DFT results

C3 Cr1 Ta2 [P-3m1] by r²SCAN → unit cell volume 63.16 Å³, number of atoms in the cell 6
Au1 Cu2 In1 [P4/mmm] by AM05 → unit cell volume 60.21 Å³, number of formula units Z 1, volume per atom 15.05 Å³
Mg1 Pb1 Se2 [R3m] by RPBE → unit cell volume (hexagonal axes, Z = 3) 422.7 Å³
spinel-type dilithium molybdate by r²SCAN → unit cell volume 595.3 Å³, number of atoms in the cell 56
cubic niobium mononitride by r²SCAN → volume of the unit cell (Z = 4) 85.81 Å³
Mg3ZnTe4 [P-43m] by HSE → conventional cell volume 260.4 Å³, number of formula units Z 1
Cd2 Pd6 V3 Zn1 [Cmmm] by GGA-PBEsol → cell volume V (Z = 2) 350.6 Å³, volume per atom 14.61 Å³
Mg1 Pb1 S2 [R3m] by SevenNet-0 (machine-learned potential) → unit cell volume (hexagonal axes, 12 atoms) 340.4 Å³, volume per atom 28.36 Å³
C6 Ge1 Si5 [P3m1] by GFN1-xTB (tight binding) → volume of the unit cell (12 atoms) 137.4 Å³
Hg5 S1 Se1 Te3 [R3m] by DFT-LDA → cell volume (hexagonal axes) 925.7 Å³, number of formula units Z 3
Be1 Cd3 Se1 Te3 [R3m] by r2SCAN+D3(BJ) → cell volume (hexagonal axes) 715.7 Å³, number of atoms in the cell 24, volume per atom 29.82 Å³
Hf1 I6 Ru1 [P-31m] by r2SCAN+rVV10 → unit cell volume (Z = 1) 285.2 Å³
gadolinium indate [R-3c] by HSE → unit-cell volume (hexagonal axes, 30 atoms) 401.8 Å³
Hf2 Ni4 Ta1 W1 [P4/mmm] by r²SCAN → unit cell volume (8 atoms) 117.2 Å³
NbRu3 [R-3m] by HSE → conventional cell volume (hexagonal axes) 170.8 Å³, number of atoms in the cell 12, volume per atom 14.24 Å³
Ti4AgCu [P4/mmm] by GGA-PBEsol → unit-cell volume (Z = 1) 94.17 Å³